DFT results

rhombohedral Cs$_7$Nb(SO$_4$)$_6$ [R-3] / r²SCAN / zz component of the Nb electric-field-gradient tensor in its principal axis system: -1.43 ×10²¹ V/m² / η of the EFG at Nb: 0.00 / Nb quadrupolar coupling magnitude: 11.1 MHz / highest zero-field quadrupole resonance frequency of the Nb nuclei: 1.85 MHz / zz component of the S electric-field-gradient tensor in its principal axis system: 6.10 ×10²¹ V/m² / η of the EFG at S: 0.03
monoclinic Mg$_{13}$Rh [C2/m] / r²SCAN / zz component of the Rh electric-field-gradient tensor in its principal axis system: 1.22 ×10²¹ V/m² / η of the EFG at Rh: 0.58
tetragonal La$_2$AgAu$_3$Si$_4$ [P-4m2] / r²SCAN / zz component of the La electric-field-gradient tensor in its principal axis system: 3.76 ×10²¹ V/m² / η of the EFG at La: 0.00 / La quadrupolar coupling magnitude: 18.7 MHz / highest zero-field quadrupole resonance frequency of the La nuclei: 4.01 MHz / zz component of the Ag electric-field-gradient tensor in its principal axis system: -5.30 ×10²¹ V/m² / η of the EFG at Ag: 0.00
orthorhombic ScPdAl$_4$ [Cmcm] / r²SCAN / zz component of the Sc electric-field-gradient tensor in its principal axis system: 2.37 ×10²¹ V/m² / η of the EFG at Sc: 0.38 / Sc quadrupolar coupling magnitude: 12.6 MHz / highest zero-field quadrupole resonance frequency of the Sc nuclei: 2.66 MHz / zz component of the Pd electric-field-gradient tensor in its principal axis system: 4.26 ×10²¹ V/m² / η of the EFG at Pd: 0.38
GeSbCl [P2/m] / r2SCAN+rVV10 / zz component of the Ge electric-field-gradient tensor in its principal axis system: 13.7 ×10²¹ V/m² / η of the EFG at Ge: 0.18 / Ge quadrupolar coupling magnitude: 64.7 MHz / highest zero-field quadrupole resonance frequency of the Ge nuclei: 10.8 MHz / zz component of the Sb electric-field-gradient tensor in its principal axis system: -17.8 ×10²¹ V/m² / η of the EFG at Sb: 0.00
tetragonal BaPdAgSn$_2$ [P4/nmm] / r²SCAN / zz component of the Ba electric-field-gradient tensor in its principal axis system: 3.75 ×10²¹ V/m² / η of the EFG at Ba: 0.00 / Ba quadrupolar coupling magnitude: 21.4 MHz / highest zero-field quadrupole resonance frequency of the Ba nuclei: 10.7 MHz / zz component of the Pd electric-field-gradient tensor in its principal axis system: -1.01 ×10²¹ V/m² / η of the EFG at Pd: 0.00
orthorhombic CH$_4$FrN$_3$ [Pnma] / r2SCAN+rVV10 / zz component of the Fr electric-field-gradient tensor in its principal axis system: 2.71 ×10²¹ V/m² / η of the EFG at Fr: 0.72 / zz component of the C electric-field-gradient tensor in its principal axis system: 2.92 ×10²¹ V/m² / η of the EFG at C: 0.55
tetragonal VO(PO$_4$) [P4$_2$/mbc] / r²SCAN / zz component of the V electric-field-gradient tensor in its principal axis system: 1.99 ×10²¹ V/m² / η of the EFG at V: 0.24 / V quadrupolar coupling magnitude: 2.50 MHz / highest zero-field quadrupole resonance frequency of the V nuclei: 0.533 MHz
rhombohedral BaNi$_2$Cu [R3m] / r²SCAN / zz component of the Ba electric-field-gradient tensor in its principal axis system: -17.0 ×10²¹ V/m² / η of the EFG at Ba: 0.00 / Ba quadrupolar coupling magnitude: 96.7 MHz / highest zero-field quadrupole resonance frequency of the Ba nuclei: 48.4 MHz / zz component of the Cu electric-field-gradient tensor in its principal axis system: 7.08 ×10²¹ V/m² / η of the EFG at Cu: 0.00
trigonal BaYAu$_2$Sb$_2$ [P-3m1] / r2SCAN+rVV10 / zz component of the Ba electric-field-gradient tensor in its principal axis system: -0.53 ×10²¹ V/m² / η of the EFG at Ba: 0.00 / Ba quadrupolar coupling magnitude: 3.01 MHz / highest zero-field quadrupole resonance frequency of the Ba nuclei: 1.50 MHz / zz component of the Y electric-field-gradient tensor in its principal axis system: 1.92 ×10²¹ V/m² / η of the EFG at Y: 0.00
monoclinic Fe2PtCl8 [C2/m, #12] / r2SCAN+U+rVV10 / zz component of the Fe electric-field-gradient tensor in its principal axis system: 8.85 ×10²¹ V/m² / η of the EFG at Fe: 0.77
PdIrF6 [R-3] / r²SCAN / zz component of the F electric-field-gradient tensor in its principal axis system: 18.2 ×10²¹ V/m² / η of the EFG at F: 0.31
tetragonal YPdB$_4$ [I4/mmm] / r²SCAN / zz component of the Pd electric-field-gradient tensor in its principal axis system: 3.86 ×10²¹ V/m² / η of the EFG at Pd: 0.26 / Pd quadrupolar coupling magnitude: 61.6 MHz / highest zero-field quadrupole resonance frequency of the Pd nuclei: 18.2 MHz
Ta2V4Co3C3 [C2/c] / r²SCAN / zz component of the Ta electric-field-gradient tensor in its principal axis system: 8.41 ×10²¹ V/m² / η of the EFG at Ta: 0.30 / Ta quadrupolar coupling magnitude: 644 MHz / highest zero-field quadrupole resonance frequency of the Ta nuclei: 137 MHz
FePt4ZnGa2 [P4/mmm] / r²SCAN / zz component of the Zn electric-field-gradient tensor in its principal axis system: 1.33 ×10²¹ V/m² / η of the EFG at Zn: 0.00 / Zn quadrupolar coupling magnitude: 3.91 MHz / highest zero-field quadrupole resonance frequency of the Zn nuclei: 1.17 MHz
Ra2LaRuO6 [Fm-3m] / r²SCAN / zz component of the Ra electric-field-gradient tensor in its principal axis system: 0.50 ×10²¹ V/m² / zz component of the La electric-field-gradient tensor in its principal axis system: -0.26 ×10²¹ V/m² / La quadrupolar coupling magnitude: 1.28 MHz / highest zero-field quadrupole resonance frequency of the La nuclei: 0.274 MHz / zz component of the Ru electric-field-gradient tensor in its principal axis system: 0.029 ×10²¹ V/m²
tetragonal La$_4$Pd$_2$O [I4/mmm] / r²SCAN / zz component of the O electric-field-gradient tensor in its principal axis system: 3.14 ×10²¹ V/m² / η of the EFG at O: 0.00 / O quadrupolar coupling magnitude: 1.94 MHz / highest zero-field quadrupole resonance frequency of the O nuclei: 0.583 MHz
rhombohedral Cs$_2$NaSbF$_6$ [R-3m] / r²SCAN / zz component of the Na electric-field-gradient tensor in its principal axis system: 0.47 ×10²¹ V/m² / η of the EFG at Na: 0.00 / Na quadrupolar coupling magnitude: 1.18 MHz / highest zero-field quadrupole resonance frequency of the Na nuclei: 0.590 MHz
monoclinic Ba$_6$As$_2$PO [P2$_1$/c] / r2SCAN+rVV10 / zz component of the O electric-field-gradient tensor in its principal axis system: 1.56 ×10²¹ V/m² / η of the EFG at O: 0.69 / O quadrupolar coupling magnitude: 0.968 MHz / highest zero-field quadrupole resonance frequency of the O nuclei: 0.270 MHz
trigonal RbNaCd$_2$Sb$_2$ [P-3m1] / r2SCAN+rVV10 / zz component of the Rb electric-field-gradient tensor in its principal axis system: -0.64 ×10²¹ V/m² / η of the EFG at Rb: 0.00 / Rb quadrupolar coupling magnitude: 2.07 MHz / highest zero-field quadrupole resonance frequency of the Rb nuclei: 1.04 MHz / zz component of the Na electric-field-gradient tensor in its principal axis system: 0.122 ×10²¹ V/m² / η of the EFG at Na: 0.00
trigonal Ta$_3$TeCl$_7$ [P-3m1] / r2SCAN+rVV10 / zz component of the Ta electric-field-gradient tensor in its principal axis system: -15.9 ×10²¹ V/m² / η of the EFG at Ta: 0.32 / Ta quadrupolar coupling magnitude: 1216 MHz / highest zero-field quadrupole resonance frequency of the Ta nuclei: 258 MHz / zz component of the Te electric-field-gradient tensor in its principal axis system: 5.24 ×10²¹ V/m² / η of the EFG at Te: 0.00
orthorhombic YRu$_2$RhB$_2$ [Cmmm] / r²SCAN / zz component of the Y electric-field-gradient tensor in its principal axis system: 12.1 ×10²¹ V/m² / η of the EFG at Y: 0.40 / zz component of the Ru electric-field-gradient tensor in its principal axis system: 5.28 ×10²¹ V/m² / η of the EFG at Ru: 0.85 / Ru quadrupolar coupling magnitude: 58.8 MHz / highest zero-field quadrupole resonance frequency of the Ru nuclei: 15.9 MHz
monoclinic NbBr$_4$ [C2/m] / r2SCAN+rVV10 / zz component of the Nb electric-field-gradient tensor in its principal axis system: 1.19 ×10²¹ V/m² / η of the EFG at Nb: 0.18 / Nb quadrupolar coupling magnitude: 9.24 MHz / highest zero-field quadrupole resonance frequency of the Nb nuclei: 1.54 MHz
Mg30CrTiO32 [P4/mmm] / r2SCAN+U / zz component of the Cr electric-field-gradient tensor in its principal axis system: -10.0 ×10²¹ V/m² / η of the EFG at Cr: 0.00 / Cr quadrupolar coupling magnitude: 36.3 MHz / highest zero-field quadrupole resonance frequency of the Cr nuclei: 18.2 MHz / zz component of the Ti electric-field-gradient tensor in its principal axis system: 5.80 ×10²¹ V/m² / η of the EFG at Ti: 0.07